Simulation summary

a-Ge–As–Te–Se (11 at.% Ge, 14 at.% As, 27 at.% Te and 48 at.% Se) was studied in r2SCAN+rVV10 (remark: a learned potential made the glass; this method failed its lab check; its conductivities tend to be low), where its Allen–Feldman thermal conductivity κAF at T = 100 K equals 0.117 W m⁻¹ K⁻¹, its Allen–Feldman thermal conductivity κAF at T = 150 K equals 0.121 W m⁻¹ K⁻¹, its Allen–Feldman thermal conductivity κAF at T = 200 K equals 0.123 W m⁻¹ K⁻¹, its Allen–Feldman thermal conductivity κAF at T = 250 K equals 0.124 W m⁻¹ K⁻¹, its Allen–Feldman thermal conductivity κAF at T = 400 K equals 0.125 W m⁻¹ K⁻¹ and its Allen–Feldman thermal conductivity κAF at T = 500 K equals 0.125 W m⁻¹ K⁻¹. Within r2SCAN+rVV10 with HSE06 band edges, an OsSb2(110)/GaAs(110) stack is found to have a band offset VBM(film) − VBM(substrate) of -0.385 eV and a band offset CBM(film) − CBM(substrate) of -0.806 eV. intermetallic Cu3Ga7 [Im-3m, cubic] was studied in r2SCAN, where its spectral position of the reflectivity minimum equals 510 nm and its reflectance at the dip minimum equals 75 %. In the lab, CdSe (wurtzite, P63mc) shows a size of the birefringence of 0.019 (single crystal) and a refractive index of 2.55 (at 860 nm). Within r2SCANh, of the electrons alone, at long wavelengths, cadmium(II) selenide [Fm-3m, cubic] is found to have a birefringence Δn of 0.000 and a n of 3.002.